Simulation summary

r²SCAN+rVV10 gives RaP<sub>3</sub> in C2/m, #12 a principal EFG component V<sub>zz</sub> at the Ra site of -4.43 ×10²¹ V/m² and a radium electric field gradient (EFG) asymmetry parameter of 0.71.

r²SCAN gives Cs2RbSnF6 in R-3m a principal EFG component V<sub>zz</sub> at the Rb site of -1.73 ×10²¹ V/m², a rubidium electric field gradient (EFG) asymmetry parameter of 0.00, a Rb quadrupolar coupling magnitude of 5.58 MHz and a highest-frequency Rb NQR line of 2.79 MHz.

r²SCAN predicts that InYBa<sub>2</sub>O<sub>5</sub> in Cmc2<sub>1</sub>, #36 has a principal EFG component V<sub>zz</sub> at the Y site of 8.56 ×10²¹ V/m², an yttrium electric field gradient (EFG) asymmetry parameter of 0.61, a principal EFG component V<sub>zz</sub> at the In site of 6.52 ×10²¹ V/m², an indium electric field gradient (EFG) asymmetry parameter of 0.76, an In quadrupolar coupling magnitude of 122 MHz and a highest-frequency In NQR line of 19.3 MHz.

r²SCAN gives Sn<sub>4</sub>Ni<sub>2</sub>Co in R-3m, #166 a principal EFG component V<sub>zz</sub> at the Co site of 1.80 ×10²¹ V/m², a cobalt electric field gradient (EFG) asymmetry parameter of 0.85, a Co quadrupolar coupling magnitude of 18.2 MHz, a highest-frequency Co NQR line of 3.60 MHz, a principal EFG component V<sub>zz</sub> at the Ni site of -1.21 ×10²¹ V/m² and a nickel electric field gradient (EFG) asymmetry parameter of 0.51.

r²SCAN predicts that SnAu<sub>6</sub>Mn in C2/m, #12 has a principal EFG component V<sub>zz</sub> at the Mn site of 1.17 ×10²¹ V/m², a manganese electric field gradient (EFG) asymmetry parameter of 0.38, a Mn quadrupolar coupling magnitude of 9.35 MHz, a highest-frequency Mn NQR line of 2.73 MHz, a principal EFG component V<sub>zz</sub> at the Sn site of 5.09 ×10²¹ V/m² and a tin electric field gradient (EFG) asymmetry parameter of 0.37.

r²SCAN gives HgMgCaF<sub>6</sub> in P4<sub>2</sub>nm, #102 a principal EFG component V<sub>zz</sub> at the Ca site of 2.22 ×10²¹ V/m², a calcium electric field gradient (EFG) asymmetry parameter of 0.06, a Ca quadrupolar coupling magnitude of 2.19 MHz, a highest-frequency Ca NQR line of 0.470 MHz, a principal EFG component V<sub>zz</sub> at the Mg site of 0.66 ×10²¹ V/m² and a magnesium electric field gradient (EFG) asymmetry parameter of 0.27.

r²SCAN predicts that Al<sub>2</sub>Pt<sub>9</sub>Y in P4/mmm, #123 has a principal EFG component V<sub>zz</sub> at the Y site of 0.58 ×10²¹ V/m², an yttrium electric field gradient (EFG) asymmetry parameter of 0.00, a principal EFG component V<sub>zz</sub> at the Al site of -0.24 ×10²¹ V/m², an aluminum electric field gradient (EFG) asymmetry parameter of 0.00, an Al quadrupolar coupling magnitude of 0.844 MHz and a highest-frequency Al NQR line of 0.253 MHz.

r²SCAN gives RhCu3Al6 in Pnnm a principal EFG component V<sub>zz</sub> at the Rh site of 2.23 ×10²¹ V/m² and a rhodium electric field gradient (EFG) asymmetry parameter of 0.08.

r²SCAN+rVV10 predicts that CsCuZnTe2 in Cmme has a principal EFG component V<sub>zz</sub> at the Te site of 9.04 ×10²¹ V/m² and a tellurium electric field gradient (EFG) asymmetry parameter of 0.60.

r²SCAN+rVV10 gives AgLa<sub>5</sub>Te<sub>4</sub> in Immm, #71 a principal EFG component V<sub>zz</sub> at the Ag site of -11.5 ×10²¹ V/m² and a silver electric field gradient (EFG) asymmetry parameter of 0.57.

r²SCAN gives Ru2AlP in Cmcm a principal EFG component V<sub>zz</sub> at the Ru site of -0.34 ×10²¹ V/m², a ruthenium electric field gradient (EFG) asymmetry parameter of 0.56, a Ru quadrupolar coupling magnitude of 3.73 MHz, a highest-frequency Ru NQR line of 1.06 MHz, a principal EFG component V<sub>zz</sub> at the Al site of -0.42 ×10²¹ V/m² and an aluminum electric field gradient (EFG) asymmetry parameter of 0.04.

r²SCAN+rVV10 gives C<sub>2</sub>H<sub>12</sub>N<sub>6</sub>O<sub>8</sub>S<sub>2</sub>Zn in I-42d, #122 a principal EFG component V<sub>zz</sub> at the Zn site of 5.22 ×10²¹ V/m², a zinc electric field gradient (EFG) asymmetry parameter of 0.00, a Zn quadrupolar coupling magnitude of 15.4 MHz, a highest-frequency Zn NQR line of 4.62 MHz, a principal EFG component V<sub>zz</sub> at the C site of 2.78 ×10²¹ V/m² and a carbon electric field gradient (EFG) asymmetry parameter of 0.02.

r²SCAN predicts that AgInAs2O7 in C2/c has a principal EFG component V<sub>zz</sub> at the Ag site of 9.74 ×10²¹ V/m², a silver electric field gradient (EFG) asymmetry parameter of 0.20, a principal EFG component V<sub>zz</sub> at the In site of 2.16 ×10²¹ V/m², an indium electric field gradient (EFG) asymmetry parameter of 0.90, an In quadrupolar coupling magnitude of 40.3 MHz and a highest-frequency In NQR line of 6.25 MHz.

r²SCAN+rVV10 predicts that CrNbSe4 in P2/m has a principal EFG component V<sub>zz</sub> at the Cr site of -2.64 ×10²¹ V/m², a chromium electric field gradient (EFG) asymmetry parameter of 0.66, a Cr quadrupolar coupling magnitude of 9.57 MHz, a highest-frequency Cr NQR line of 5.12 MHz, a principal EFG component V<sub>zz</sub> at the Nb site of -5.90 ×10²¹ V/m² and a niobium electric field gradient (EFG) asymmetry parameter of 0.47.

r²SCAN+rVV10 predicts that Cd2TeSe in P-4m2 has a principal EFG component V<sub>zz</sub> at the Cd site of -0.62 ×10²¹ V/m², a cadmium electric field gradient (EFG) asymmetry parameter of 0.11, a principal EFG component V<sub>zz</sub> at the Te site of 6.44 ×10²¹ V/m², a tellurium electric field gradient (EFG) asymmetry parameter of 0.00, a principal EFG component V<sub>zz</sub> at the Se site of -4.59 ×10²¹ V/m² and a selenium electric field gradient (EFG) asymmetry parameter of 0.00.

r²SCAN+rVV10 predicts that Hg<sub>3</sub>TlSe<sub>2</sub> in C2/m, #12 has a principal EFG component V<sub>zz</sub> at the Tl site of -3.15 ×10²¹ V/m² and a thallium electric field gradient (EFG) asymmetry parameter of 0.31.

r²SCAN gives Zn<sub>2</sub>Au<sub>2</sub>AgCu<sub>2</sub> in C2/m, #12 a principal EFG component V<sub>zz</sub> at the Cu site of -1.38 ×10²¹ V/m², a copper electric field gradient (EFG) asymmetry parameter of 0.30, a Cu quadrupolar coupling magnitude of 7.36 MHz, a highest-frequency Cu NQR line of 3.73 MHz, a principal EFG component V<sub>zz</sub> at the Ag site of -4.69 ×10²¹ V/m² and a silver electric field gradient (EFG) asymmetry parameter of 0.12.

r²SCAN predicts that Rh<sub>5</sub>Ba<sub>2</sub>As<sub>4</sub> in Fmmm, #69 has a principal EFG component V<sub>zz</sub> at the Ba site of 9.54 ×10²¹ V/m², a barium electric field gradient (EFG) asymmetry parameter of 0.63, a Ba quadrupolar coupling magnitude of 54.4 MHz, a highest-frequency Ba NQR line of 29.0 MHz, a principal EFG component V<sub>zz</sub> at the As site of -8.04 ×10²¹ V/m² and an arsenic electric field gradient (EFG) asymmetry parameter of 0.21.

r²SCAN+rVV10 gives C11H8N2OPbS in P-1 a principal EFG component V<sub>zz</sub> at the S site of 20.4 ×10²¹ V/m², a sulfur electric field gradient (EFG) asymmetry parameter of 0.07, a S quadrupolar coupling magnitude of 34.2 MHz and a highest-frequency S NQR line of 17.1 MHz.

r²SCAN gives Zn<sub>4</sub>CuPd<sub>3</sub>La<sub>2</sub> in P-4m2, #115 a principal EFG component V<sub>zz</sub> at the La site of 1.99 ×10²¹ V/m², a lanthanum electric field gradient (EFG) asymmetry parameter of 0.31, a La quadrupolar coupling magnitude of 9.93 MHz, a highest-frequency La NQR line of 2.11 MHz, a principal EFG component V<sub>zz</sub> at the Cu site of 2.40 ×10²¹ V/m² and a copper electric field gradient (EFG) asymmetry parameter of 0.00.

r²SCAN predicts that RuY<sub>2</sub>Ge in P2<sub>1</sub>/m, #11 has a principal EFG component V<sub>zz</sub> at the Ru site of -13.7 ×10²¹ V/m², a ruthenium electric field gradient (EFG) asymmetry parameter of 0.41, a Ru quadrupolar coupling magnitude of 153 MHz, a highest-frequency Ru NQR line of 44.4 MHz, a principal EFG component V<sub>zz</sub> at the Ge site of -2.82 ×10²¹ V/m² and a germanium electric field gradient (EFG) asymmetry parameter of 0.91.

r²SCAN gives Mg<sub>10</sub>TiSnO<sub>20</sub>B<sub>4</sub> in C2/m, #12 a principal EFG component V<sub>zz</sub> at the Ti site of 7.53 ×10²¹ V/m², a titanium electric field gradient (EFG) asymmetry parameter of 0.44, a Ti quadrupolar coupling magnitude of 45.0 MHz, a highest-frequency Ti NQR line of 9.44 MHz, a principal EFG component V<sub>zz</sub> at the Sn site of 17.5 ×10²¹ V/m² and a tin electric field gradient (EFG) asymmetry parameter of 0.31.

r²SCAN gives GaAgCa in C2/m, #12 a principal EFG component V<sub>zz</sub> at the Ga site of 5.09 ×10²¹ V/m², a gallium electric field gradient (EFG) asymmetry parameter of 0.29, a Ga quadrupolar coupling magnitude of 21.0 MHz and a highest-frequency Ga NQR line of 10.7 MHz.

r²SCAN+U predicts that CuTl<sub>3</sub>F<sub>6</sub> in I4/mmm, #139 has a principal EFG component V<sub>zz</sub> at the Cu site of -21.7 ×10²¹ V/m², a copper electric field gradient (EFG) asymmetry parameter of 0.00, a Cu quadrupolar coupling magnitude of 115 MHz and a highest-frequency Cu NQR line of 57.7 MHz.

r²SCAN gives Y<sub>2</sub>LaLi<sub>3</sub>Se<sub>6</sub> in C2/m, #12 a principal EFG component V<sub>zz</sub> at the La site of 3.09 ×10²¹ V/m², a lanthanum electric field gradient (EFG) asymmetry parameter of 0.13, a La quadrupolar coupling magnitude of 15.4 MHz, a highest-frequency La NQR line of 3.30 MHz, a principal EFG component V<sub>zz</sub> at the Y site of 0.46 ×10²¹ V/m² and an yttrium electric field gradient (EFG) asymmetry parameter of 0.27.

r²SCAN gives HfMnNaS<sub>4</sub> in Cm, #8 a principal EFG component V<sub>zz</sub> at the Na site of -0.70 ×10²¹ V/m², a sodium electric field gradient (EFG) asymmetry parameter of 0.35, a Na quadrupolar coupling magnitude of 1.77 MHz, a highest-frequency Na NQR line of 0.901 MHz, a principal EFG component V<sub>zz</sub> at the Mn site of 2.11 ×10²¹ V/m² and a manganese electric field gradient (EFG) asymmetry parameter of 0.25.

r²SCAN gives C14 Fe<sub>2</sub>Ta a principal EFG component V<sub>zz</sub> at the Ta site of -0.26 ×10²¹ V/m², a tantalum electric field gradient (EFG) asymmetry parameter of 0.00, a Ta quadrupolar coupling magnitude of 19.9 MHz and a highest-frequency Ta NQR line of 4.27 MHz.

r²SCAN gives rutile NbO2 in P42/mnm a principal EFG component V<sub>zz</sub> at the Nb site of -3.40 ×10²¹ V/m², a niobium electric field gradient (EFG) asymmetry parameter of 0.60, a Nb quadrupolar coupling magnitude of 26.3 MHz, a highest-frequency Nb NQR line of 4.25 MHz, a principal EFG component V<sub>zz</sub> at the O site of -1.32 ×10²¹ V/m² and an oxygen electric field gradient (EFG) asymmetry parameter of 0.76.

r²SCAN+rVV10 predicts that Sc<sub>3</sub>YTe<sub>6</sub> in P2<sub>1</sub>/m, #11 has a principal EFG component V<sub>zz</sub> at the Y site of -1.36 ×10²¹ V/m² and an yttrium electric field gradient (EFG) asymmetry parameter of 0.75.

r²SCAN predicts that AuAgK<sub>2</sub>H<sub>6</sub> in I4/mmm, #139 has a principal EFG component V<sub>zz</sub> at the K site of 0.33 ×10²¹ V/m², a potassium electric field gradient (EFG) asymmetry parameter of 0.00, a K quadrupolar coupling magnitude of 0.478 MHz, a highest-frequency K NQR line of 0.239 MHz, a principal EFG component V<sub>zz</sub> at the Ag site of -33.2 ×10²¹ V/m² and a silver electric field gradient (EFG) asymmetry parameter of 0.00.

r²SCAN+rVV10 predicts that EuSr<sub>2</sub>I<sub>6</sub> in C2/m, #12 has a principal EFG component V<sub>zz</sub> at the Sr site of 1.12 ×10²¹ V/m², a strontium electric field gradient (EFG) asymmetry parameter of 0.07, a Sr quadrupolar coupling magnitude of 8.27 MHz, a highest-frequency Sr NQR line of 1.38 MHz, a principal EFG component V<sub>zz</sub> at the Eu site of 2.21 ×10²¹ V/m² and a europium electric field gradient (EFG) asymmetry parameter of 0.08.

r²SCAN gives IrAlCaO<sub>6</sub> in P-31c, #163 a principal EFG component V<sub>zz</sub> at the Ca site of -1.87 ×10²¹ V/m², a calcium electric field gradient (EFG) asymmetry parameter of 0.43, a Ca quadrupolar coupling magnitude of 1.85 MHz, a highest-frequency Ca NQR line of 0.388 MHz, a principal EFG component V<sub>zz</sub> at the Al site of 0.48 ×10²¹ V/m² and an aluminum electric field gradient (EFG) asymmetry parameter of 0.97.